Computed values

SevenNet-0 (machine-learned potential) run on Cs2Sr2AsSb (space group P4mm, no. 99) (remark: doubtful: it relaxed to a cell whose proportions differ from the given one's by over 8%) finished: cell volume V = 273.6 Å³, number of formula units Z = 1
r²SCAN+rVV10 run on ZrMoSnSe6 (space group P3m1, no. 156) finished: cell volume V (Z = 1) = 216.9 Å³
RPBE run on dibarium titanate (Ba2TiO4) (space group P2_1/c, no. 14) finished: cell volume V (28 atoms) = 532.6 Å³, volume per atom = 19.02 Å³
MACE-MPA-0 (machine-learned potential) run on NbSiC2 (space group P3m1, no. 156) finished: cell volume V (4 atoms) = 50.34 Å³